Computed values

Rb2Fe3U2O10 (#1) | GGA-PBEsol | unit cell volume 243.8 Å³ | number of formula units Z 1
PtTe5 (#10) | PET-OMat-S (machine-learned potential) | cell volume V 181.1 Å³ | number of formula units Z 1
BaAgVS4 (P21/m) | r²SCAN+rVV10 | volume of the unit cell (Z = 2) 331.0 Å³
rhombohedral barium bismuth oxide | PET-OMAD-S (machine-learned potential) | conventional cell volume (hexagonal axes, Z = 6) 492.6 Å³
CaSn3 (#221) | GGA-PBE | volume of the unit cell (Z = 1) 109.0 Å³ | volume per atom 27.24 Å³
NbMo3 (P42/mmc) | r²SCAN | conventional cell volume 131.4 Å³ | number of formula units Z 2
Hf2Rh2GaAl (P-6m2) | r²SCAN | volume of the conventional unit cell 98.85 Å³ | number of formula units Z 1
tetragonal strontium iron molybdenum oxide (#139) | GGA-PBEsol | volume of the unit cell 243.8 Å³ | number of atoms in the cell 20
RhSn2 (I4/mcm) | HISS | volume of the conventional unit cell (Z = 4) 229.4 Å³
Sc2Pt2Ga3Al (#8) | GGA-PBEsol | unit cell volume 266.9 Å³ | number of formula units Z 2
barium zinc oxide (#166) | rigid-ion Morse (force field) (remark: doubtful: it relaxed to a cell whose proportions differ from the given one's by over 8%) | unit cell volume (hexagonal axes, 12 atoms) 274.2 Å³
HfTaCrN3 (C2/m) | r²SCAN (remark: doubtful) | unit cell volume 253.6 Å³ | number of atoms in the cell 24
KPt4Si4 (I422) | r²SCAN | volume of the unit cell 325.8 Å³ | number of formula units Z 2
Al2NP (P3m1) | r²SCAN+D3(BJ) | volume of the conventional unit cell 59.37 Å³ | number of formula units Z 1
Mg4HfS6 (#12) | r²SCAN | volume of the conventional unit cell 421.5 Å³ | number of formula units Z 2
C11b TaNi2 | PET-OMat-S (machine-learned potential) | unit-cell volume (6 atoms) 79.16 Å³
Pr2HfAs2F4 (P-3m1) | r²SCAN | conventional cell volume 155.4 Å³ | number of atoms in the cell 9
CsAsO3 (#57) | r²SCAN+rVV10 | volume of the unit cell (20 atoms) 367.8 Å³ | volume per atom 18.39 Å³
ammonium chloride phase III | r²SCAN+rVV10 | unit cell volume 54.78 Å³ | number of atoms in the cell 6 | volume per atom 9.130 Å³
ZrRuRh2 (#123) | r²SCAN | volume of the unit cell 60.90 Å³ | number of formula units Z 1
Be3HgS3Se (#160) | r²SCAN | unit-cell volume (hexagonal axes, 24 atoms) 420.3 Å³
CaHgF4 (P4/mmm) | SOGGA | unit-cell volume (Z = 1) 82.68 Å³ | volume per atom 13.78 Å³
Zn2SSe (#156) | PET-MAD-S 1.6 (machine-learned potential) | cell volume 84.67 Å³ | number of formula units Z 1 | volume per atom 21.17 Å³
ZnVO(PO4) (#15) | r²SCAN+U | unit cell volume 367.7 Å³ | number of atoms in the cell 32
Mo2S3 (P21/m) | GFN1-xTB (tight binding) (remark: doubtful: it relaxed to a cell whose proportions differ from the given one's by over 8%) | cell volume (Z = 2) 187.5 Å³
Ca3SrNb2O9 (#164) | r²SCAN+D3(BJ) | conventional cell volume 222.8 Å³ | number of atoms in the cell 15
Ti3PtN (#47) | r²SCAN+SOC | unit cell volume 67.59 Å³ | number of atoms in the cell 5 | volume per atom 13.52 Å³
KAg3VSe4 (#215) | r²SCAN+rVV10 | unit cell volume 253.9 Å³ | number of formula units Z 1 | volume per atom 28.21 Å³
hafnium zirconate (#88) | GGA-PBEsol | volume of the conventional unit cell 264.5 Å³ | number of atoms in the cell 24 | volume per atom 11.02 Å³
potassium germanium fluoride (#164) | MACE-MPA-0+D3(BJ) (machine-learned potential) | cell volume 129.8 Å³ | number of atoms in the cell 9
GaIn4N5 (#44) | GGA-PBEsol | unit cell volume (20 atoms) 291.9 Å³
HfPt2S6 (C2/m) | SCAN+rVV10 | cell volume V (Z = 2) 366.0 Å³ | volume per atom 20.34 Å³